First-principles data

At the DFT (PBEsol) level, RbAuTe2 in P63/mmc shows a unit cell volume of 258.2 Å³ and a number of formula units Z of 2. At the DFT (r2SCAN) level, CsK2PuF6 in R3 shows a unit cell volume (hexagonal axes, Z = 3) of 667.2 Å³ and a volume per atom of 22.24 Å³. According to DFT (PBEsol), Y2Fe2O3S3 in P-4m2 has a unit cell volume (10 atoms) of 148.5 Å³. According to DFT (r2SCAN), YNb6Sn6 in Immm has a unit cell volume (26 atoms) of 555.9 Å³. According to DFT (r2SCAN), Sr2RhF7 in P21/c has a unit cell volume (Z = 4) of 555.6 Å³ and a volume per atom of 13.89 Å³. At the DFT (r2SCAN) level, MgAgAs-type PrNiBi shows a unit cell volume of 292.6 Å³ and a number of formula units Z of 4. According to DFT (PBEsol), RbNaCuP in P21/m has a unit cell volume of 202.6 Å³ and a number of formula units Z of 2. According to DFT (PBEsol), Ru4Pd2Ni2Si7Ge in Cm has a unit cell volume of 428.3 Å³ and a number of atoms in the cell of 32. At the MACE-MPA-0 (machine-learned potential) level, ZrPt5Ag2 in I4/mmm shows a unit cell volume of 267.5 Å³ and a number of formula units Z of 2. According to PET-OMAD-S (machine-learned potential), GeSn8C in R3m has a unit cell volume (hexagonal axes, Z = 3) of 882.5 Å³ and a volume per atom of 29.42 Å³. According to DFT (r2SCAN), Zn8Se5STe2 in F222 has a unit cell volume of 1287 Å³ and a number of formula units Z of 4. According to DFT (r2SCAN), LaIn2 in P6/mmm has a unit cell volume (3 atoms) of 84.84 Å³ and a volume per atom of 28.28 Å³.